DFT results

formula	symmetry	system	method	remark	result
Sr3ZnTc2O9	No. 164	-	r2SCAN	-	electron mass (in the ab plane) 2.0 m_e; electron mass (along c) 1.2 m_e
C16H16N4O6S2	No. 2	-	r2SCAN+rVV10	-	hole mass (at 6° from a) 1.2 m_e; hole mass (at 10° from the normal to the ac plane) 3.9 m_e
Rb2NaIrO6	No. 225	-	r2SCAN	-	mean Bader charge (Rb) 0.89 e; mean Bader charge (Na) 0.89 e; mean Bader charge (Ir) 2.75 e; mean Bader charge (O) -0.90 e
Mo3WO12	No. 1	-	r2SCAN	-	lattice constant a 5.143 Å; lattice constant b 5.277 Å; lattice constant c 7.790 Å; density 5.213 g/cm³; mean distance to the nearest neighbour 1.759 Å
Na2PtF6	No. 150	-	r2SCAN	signs depend on the cell's orientation	electrons' part of the Pockels coefficient (r41) 0.00 pm/V; electrons' part of the Pockels coefficient (r11) 0.00 pm/V
MnRh	No. 221	-	r2SCAN	metallic, and in good metals electrons carry most of the heat	bulk over shear modulus 2.71; longitudinal sound speed 5.26 km/s; transverse sound speed 2.62 km/s; mean sound speed 2.94 km/s; Debye temperature 363 K; minimum lattice thermal conductivity 1.0 W/(m K)
Ca2Cd3Se4Te	Cm	+2.25% uniaxial strain along [100]	optB88-vdW	-	volume 26 Å³ per atom
(Sb0.875Y0.125)2S3	No. 62	random solid solution	HSE06	-	theoretical band gap 2.1 eV
Mg2Si(110) (Fm-3m)/TiO2(110) (P4_2/mnm)	-	-	r2SCAN+rVV10 with HSE06 band edges	-	valence offset (film less substrate) 3.04 eV; conduction offset (film less substrate) 0.202 eV
KSi	No. 218	-	r2SCAN	-	bulk modulus 18 GPa
Ga5P3Se3	No. 25	nitrogen-for-selenium substitution, Wyck. 2h, x/a = 0.5, y/b = 0.34, z/c = 0.73	HSE06	further charges may be stable	transition level above valence band (+1/0) 0.21 eV; transition level below conduction band (+1/0) 1.38 eV; transition level above valence band (0/-1) 0.37 eV; transition level below conduction band (0/-1) 1.22 eV
HfCo6Ga6	No. 71	-	r2SCAN	-	net moment 0.0 μB per atom
Ba6Pd2PtAu	R3	-	r2SCAN	-	states at the Fermi level per eV per atom of its element (Ba 5d) 0.68; states at the Fermi level per eV per atom of its element (Pd 4d) 0.063; states at the Fermi level per eV per atom of its element (Pt 5d) 0.061; states at the Fermi level per eV per atom of its element (Au 5d) 0.022
Sr5Ge2N6	No. 15	vacancy on the strontium sublattice, 8f (0.16, 0.41, 0.72)	r2SCAN with HSE06 band edges	further charges may be stable	zero phonon line (electron capture at charge -1) 1.71 eV; relaxation energy (electron capture at charge -1) 0.59 eV; mean phonon energy (electron capture at charge -1) 49 meV; lower bound on the Huang Rhys factor (electron capture at charge -1) 12.1; classical barrier to nonradiative capture (electron capture at charge -1) 0.54 eV; emission peak if radiative (electron capture at charge -1) 1.12 eV
Ag2BiSbSe4	Imma	Ag vacancy, site 4a at 0 0 0, in the growth that favours it most	r2SCAN with HSE06 band edges	-	formation energy with Fermi level in mid gap -0.37 eV
RbSbF6	No. 148	-	SevenNet-l3i5 (machine-learned potential)	doubtful: it relaxed to a cell whose proportions differ from the given one's by over 8%	lowest optical phonon at the zone centre (negative if imaginary) 50.96 cm⁻¹